Simulation summary

Mg8Mn3O11 (R-3m, rhombohedral)
functional: r2SCAN+U
remark: without LO-TO splitting
highest phonon wavenumber at q = 0 (without LO–TO splitting): 689 cm-1

Ba3RuSb2O6 (P-3m1)
functional: CHGNet 0.3.0 (machine-learned potential)
remark: without LO-TO splitting
highest phonon wavenumber at q = 0 (without LO–TO splitting): 409 cm-1